Formula	Symmetry	System	Functional	Result
TbPtP	#187	-	r2SCAN	R(450 nm) 35 %; R(550 nm) 41 %; R(633 nm) 46 %; R(650 nm) 47 %
alpha-Ga₂O₃	-	Mn substitutional on Ga	HSE06	charge-state transition level (0/1+) referenced to the VBM 2.41 eV; charge-state transition level (0/1+) under the CBM 2.21 eV; charge-state transition level (1−/0) referenced to the VBM 3.32 eV; charge-state transition level (1−/0) under the CBM 1.30 eV